Computed values

## Ba₃Sb₂O (Pbam, No. 55), holes
HSE06+SOC results
thermopower S with 1e+18 carriers/cm³ at 300 K: 532 μV K⁻¹
thermopower S with 1e+19 carriers/cm³ at 300 K: 338 μV K⁻¹
thermopower S with 1e+20 carriers/cm³ at 300 K: 168 μV K⁻¹
thermopower S with 1e+21 carriers/cm³ at 300 K: 35 μV K⁻¹

## PtIrGeSi (Pm, No. 6), -1.5% biaxial strain in the (010) plane
r2SCAN+rVV10 results
mean density of states in a window of roughly ±0.2 eV centred on E_F: 0.138 states/eV per atom

## Sc₂MgZn (P4/mmm, No. 123), on the lattice of Sc2AgZn
vdW-DF3-opt1 results
theoretical band-gap energy: 0.00 eV

## DyRuB₂ (Pnma, No. 62)
DFT-r2SCAN results
σ_abs/V for a small spherical nanoparticle in water at λ = 400–700 nm: 13 μm²/μm³
σ_abs/V for a small spherical nanoparticle in water at λ = 700–1350 nm: 4.5 μm²/μm³

## TlH₂SCl (Pmma, No. 51)
r2SCAN+rVV10 results
distance to the convex hull: 51 meV atom⁻¹
E_coh per atom: 2.82 eV atom⁻¹
theoretical density: 3.97 g/cm3
formation enthalpy with spin-orbit coupling: -0.504 eV atom⁻¹

## PbS2 (Pa-3)
HSE06 with spin-orbit coupling results
ΔE_g (smallest vertical gap minus band gap, HSE06 with SOC): 0.00 eV
E_g(HSE06) − E_g(HSE06+SOC): 0.42 eV

## MgMo₂O₄ (Fd3̄m, No. 227)
r2SCAN+U results
electron DOS mass m_de: 0.52 m_e
effective conduction band density of states (300 K): 9.4e+18 cm^-3
E(next same-spin CB) − E(lowest CB): 0.25 eV
m_h*: 2.5 m_e
DOS effective mass m*_DOS (holes): 2.3 m_e
effective density of states at the valence band edge at 300 K: 8.7e+19 cm^-3

## LaSe₂S (Cmcm, No. 63)
r2SCAN+D4 results
theoretical density: 5.62 g/cm3
energy relative to competing phases: 41 meV atom⁻¹
density of states at the Fermi energy: 0.17 per eV per atom

## KLiPuCl₆ (P3̄1c, No. 163)
r2SCAN+U results
NN Li–Cl separation: 2.59 angstrom
NN Pu–Cl separation: 2.61 angstrom
NN K–Cl separation: 3.14 angstrom

## magnesium diselenite (MgSe₂O₅) (Pbcn, No. 60), negative charge carriers (e⁻)
r2SCAN+SOC results
thermopower S with 1e+18 carriers/cm³ at 300 K: -532 μV K⁻¹
thermopower S with 1e+19 carriers/cm³ at 300 K: -335 μV K⁻¹
thermopower S with 1e+20 carriers/cm³ at 300 K: -152 μV K⁻¹
thermopower S with 1e+21 carriers/cm³ at 300 K: -29 μV K⁻¹

## La₂YPdPt₂Sn₃ (Amm2, No. 38)
DFT-r2SCAN results
Drude plasma energy ħΩ_p: 2.61 eV
Fermi velocity v_F (rms): 4.25 ×10⁵ m/s
ρλ: 32.0 ×10⁻¹⁶ Ω m²
ω_p,min: 2.08 eV
Drude plasma energy (maximum over directions): 3.21 eV
ρλ product along the best axis: 20.6 ×10⁻¹⁶ Ω m²

## Y₂ScS₃ (P3̄m1, No. 164)
r2SCAN+rVV10 results
theoretical density: 4.46 g/cm3
energy relative to competing phases: 17 meV atom⁻¹
E_coh per atom: 5.92 eV atom⁻¹
density of states at the Fermi energy: 0.47 per eV per atom

## FeMo2Te4 (P1)
r2SCAN+rVV10 results
NN Fe–Te separation: 2.61 angstrom
Mo–Mo nearest-neighbor distance: 2.64 angstrom
NN Mo–Te separation: 2.68 angstrom

## In₆NP₃As₂ (Pm, No. 6), Pb on the In site (site 2 of 6), 1 in 12
r2SCAN+rVV10 results
ΔE_sub: 1.24 eV

## Zn₃Fe₄Mo₆O₂₄ (P1̄, No. 2)
r2SCAN+U shifted to the HSE06 gap results
theoretical absorption edge offset above E_g: 0.34 eV
absorption threshold for vertical transitions at α = 10 μm⁻¹: 3.70 eV
absorption coefficient at 589 nm from direct transitions: 2.4 per μm
ideal solar cell efficiency η (thickness L = 0.5 μm, direct absorption): 20.0 %

## WIr₂Co (I4/mmm, No. 139), spins up-up-down-down
DFT-PBEsol results
magnetic moment: 0.00 μ_B/atom

## glassy Al-Zr-Ta-O (cation ratio Al:Zr:Ta = 40:36:24)
r2SCAN+rVV10 results
remark: a learned potential made the glass
density (d): 5.534 g/cm3
tensile modulus: 133.781 GPa
mean number of nearest neighbours around a cation: 5.655
mean bond length: 1.999 angstrom
formation energy: -3.312 eV atom⁻¹

## InAlSb₂ (Pna2₁, No. 33)
DFT-HSE06 results
theoretical band-gap energy: 1.23 eV

## FeTiTe (F4̄3m, No. 216)
DFT-r2SCAN results
distance to the convex hull: 150 meV atom⁻¹
E_coh per atom: 4.28 eV atom⁻¹
theoretical density: 7.70 g/cm3
formation enthalpy with spin-orbit coupling: -0.399 eV atom⁻¹

## Na₂ZrGe₂O₇ (P1̄, No. 2)
DFT-r2SCAN results
Zr 4d orbital occupancy per atom: 1.7
centre of gravity of the occupied Zr 4d states with respect to the top of the valence band: -2.85 eV
Ge 4s orbital occupancy per atom: 0.5
centre of gravity of the occupied Ge 4s states with respect to the top of the valence band: -6.69 eV
Ge 4p orbital occupancy per atom: 1.0
centre of gravity of the occupied Ge 4p states with respect to the top of the valence band: -3.67 eV

## LaFe₂B₂ (I4/mmm, No. 139)
DFT-r2SCAN results
EFG tensor eigenvalue V_zz for La: -22.4 ×10²¹ V/m²
(V_xx − V_yy)/V_zz at the La site: 0.00
magnitude of the La quadrupole coupling constant: 112 MHz
highest La NQR frequency: 24.0 MHz
EFG tensor eigenvalue V_zz for Fe: 3.56 ×10²¹ V/m²
(V_xx − V_yy)/V_zz at the Fe site: 0.00

## K3BSe3 (C2/c)
r2SCAN+rVV10 shifted to the HSE06 gap results
absorption threshold for vertical transitions at α = 1 μm⁻¹: 3.78 eV
theoretical absorption edge offset above E_g: 0.63 eV
absorption threshold for vertical transitions at α = 10 μm⁻¹: 4.10 eV
absorption coefficient at 589 nm from direct transitions: 0.00 per μm
ideal solar cell efficiency η (thickness L = 0.5 μm, direct absorption): 0.6 %

## Y₅NiGa₂ (Pbam, No. 55)
DFT-r2SCAN results
Y 4d orbital occupancy per atom: 2.0
centre of gravity of the occupied Y 4d states with respect to the Fermi energy: -1.51 eV
Ni 3d orbital occupancy per atom: 8.9
centre of gravity of the occupied Ni 3d states with respect to the Fermi energy: -2.16 eV
Ga 4s orbital occupancy per atom: 1.2
centre of gravity of the occupied Ga 4s states with respect to the Fermi energy: -6.08 eV

## Y3Ru2Rh (Cmmm)
DFT-r2SCAN results
Im ε_inter at ħω = 0.5 eV: 47
Im ε_inter at ħω = 0.75 eV: 24
Im ε_inter at ħω = 1 eV: 14
Im ε_inter at ħω = 1.25 eV: 12
Im ε_inter at ħω = 1.5 eV: 11
Im ε_inter at ħω = 2 eV: 11